Computed values

compound  symmetry  system  theory  remark  E_f [eV atom⁻¹]
hexagonal ordered GdNiSn0.5Ge0.5  P-6m2, hexagonal  superlattice period 1 + 1  DFT (PBEsol)  -  -0.69
monoclinic Zr4CoCuP2  Pm, monoclinic  -  DFT (r2SCAN)  -  -0.95
monoclinic LiRhCl4  P2/m, monoclinic  -  r2SCAN+rVV10  -  -1.31
orthorhombic Si2Ge3C  Imm2, orthorhombic  -  revTPSS  doubtful: it includes the strain energy of another functional's geometry  0.30
SrMg3SiN4  I41/a  -  AM05  -  -0.98
trigonal Cu3Ni3Sn2  P-3m1, trigonal  superlattice period 2 + 2  DFT (PBEsol)  -  -0.13
monoclinic GeTe3  P21/m, monoclinic  -  r2SCAN+rVV10  -  0.07
tetragonal Y3NiSb3  I-4m2, tetragonal  -  DFT (r2SCAN)  -  -1.20
tetragonal ordered Sn0.8Ge0.2Te  I4/mmm, tetragonal  -  DFT (r2SCAN)  -  -0.20
tetragonal CoIr2  I4/mmm, tetragonal  -  DFT (r2SCAN)  -  0.05
tetragonal YCu4Zn2  I4/mmm, tetragonal  -  DFT (r2SCAN)  -  -0.24
ScCuGa2  Cmcm  -  PET-MAD-S 1.6 (machine-learned potential)  -  -0.53